{"compound": "Al₄Ti₂Y", "space_group": "I4/mmm", "method": "TPSS", "cell volume V (14 atoms) [Å³]": 254.2}
{"compound": "Cs₂Co₃N₂₄", "space_group": "P2₁/c", "method": "r2SCAN", "cell volume V (Z = 2) [Å³]": 914.1}